Computed values

formula  symmetry  theory  remark  result
CoRuSc6  #139  DFT (r2SCAN)  doubtful  unit cell volume (16 atoms) 332.0 Å³; volume per atom 20.75 Å³
InCuZr  #63  DFT (r2SCAN)  -  unit cell volume 218.8 Å³; number of formula units Z 4
ordered Ge0.375Si0.625  #115  PET-OMat-S (machine-learned potential)  -  unit cell volume (8 atoms) 172.3 Å³; volume per atom 21.54 Å³
NbS3  #11  optB86b-vdW  -  unit cell volume 145.0 Å³; number of formula units Z 2
In2MgS4  #166  r2SCAN+D3(BJ)  -  unit cell volume (hexagonal axes, 21 atoms) 495.2 Å³
HfSi2C3  #186  DFT (PBEsol)  -  unit cell volume (12 atoms) 144.4 Å³
HgCd2C3N6  #12  DFT (r2SCAN)  -  unit cell volume 326.5 Å³; number of atoms in the cell 24
PtBi2O4  #15  r2SCAN+rVV10  -  unit cell volume (Z = 4) 442.4 Å³; volume per atom 15.80 Å³
ordered Na0.5Li0.5NiO2  #2  WC  doubtful  unit cell volume 72.48 Å³; number of atoms in the cell 8
Al2AsP  I-42d  hybrid DFT (HSE06)  -  unit cell volume (16 atoms) 346.9 Å³
Cd2HgSeS2  #156  r2SCAN+rVV10  -  unit cell volume (Z = 1) 157.8 Å³
HfSiF8  #4  r2SCAN+rVV10  -  unit cell volume 1074 Å³; number of formula units Z 8; volume per atom 13.42 Å³